Simulation summary

- tetragonal NaZn<sub>2</sub>Al<sub>2</sub> in I4/mmm: LDA unit cell volume (Z = 2) 181.4 Å³
- Pt2Al3 in P-3m1: EAM (force field) volume of the conventional unit cell (5 atoms) 82.00 Å³
- tetragonal MnAgAs in P4/nmm: r²SCAN volume of the unit cell 115.4 Å³, number of atoms in the cell 6
- C15 MgZn2 in Fd-3m: r²SCAN cell volume (24 atoms) 385.0 Å³
- monoclinic Li<sub>2</sub>ZnSiGeO<sub>6</sub> in P2: MACE-MPA-0 (machine-learned potential) unit cell volume 151.0 Å³, number of formula units Z 1, volume per atom 13.72 Å³
- WAg2 in Immm: PET-OMat-S (machine-learned potential) unit-cell volume (6 atoms) 101.1 Å³, volume per atom 16.84 Å³
- monoclinic NaSbSe<sub>2</sub> in C2/m: PET-OMat-S (machine-learned potential) cell volume (Z = 2) 211.7 Å³
- HfTaIn4 in P4/mmm: r²SCAN-L conventional cell volume 135.7 Å³, number of atoms in the cell 6
- BaCu13 in Fm-3c: r²SCAN unit cell volume (Z = 8) 1562 Å³, volume per atom 13.95 Å³
- cubic RaTe in Fm-3m: optB88-vdW cell volume (8 atoms) 376.5 Å³
- Ca2Cd3Se4Te in Cm: r²SCAN unit cell volume 509.4 Å³, number of atoms in the cell 20
- tetragonal Nb<sub>2</sub>Mo<sub>2</sub>GeSi<sub>7</sub> in P4mm: PET-MAD-S 1.6 (machine-learned potential) conventional cell volume 168.8 Å³, number of formula units Z 1
- orthorhombic CsRbCaClI<sub>3</sub> in Imm2: LDA cell volume V 568.8 Å³, number of atoms in the cell 14
- trigonal In<sub>2</sub>Ga<sub>5</sub>AlP<sub>8</sub> in P3m1: PET-MAD-S 1.6 (machine-learned potential) conventional cell volume 346.1 Å³, number of formula units Z 1, volume per atom 21.63 Å³
- tetragonal Ca<sub>2</sub>MgPd<sub>4</sub>Ga<sub>3</sub> in P-4m2: GGA-PBEsol conventional cell volume (10 atoms) 186.0 Å³
- orthorhombic NbW in Cmmm: vdW-DF3-opt2 unit cell volume 66.66 Å³, number of formula units Z 2, volume per atom 16.67 Å³
- orthorhombic ErBiW<sub>2</sub>O<sub>9</sub> in Pnma: vdW-DF2 unit cell volume (Z = 4) 761.3 Å³
- monoclinic NiZr in P2<sub>1</sub>/m: GGA-PBEsol unit cell volume (Z = 2) 64.63 Å³, volume per atom 16.16 Å³
- cubic MnBe<sub>2</sub> in Fd-3m: r²SCAN volume of the conventional unit cell 225.1 Å³, number of formula units Z 8
- tetragonal La<sub>2</sub>Fe<sub>2</sub>N<sub>5</sub> in P4/mmm: r²SCAN conventional cell volume (Z = 1) 111.4 Å³
- cubic HfNb<sub>3</sub>C<sub>4</sub> in Pm-3m: SevenNet-0 (machine-learned potential) volume of the unit cell 93.39 Å³, number of atoms in the cell 8, volume per atom 11.67 Å³
- ferruccite (NaBF<sub>4</sub>): vdW-DF-cx cell volume 300.2 Å³, number of atoms in the cell 24
- Pd5AuSn2 in Immm: r²SCAN cell volume (16 atoms) 263.5 Å³
- rhombohedral In<sub>2</sub>GaAuSb<sub>4</sub> in R3m: GGA-PBE unit cell volume (hexagonal axes) 795.4 Å³, number of formula units Z 3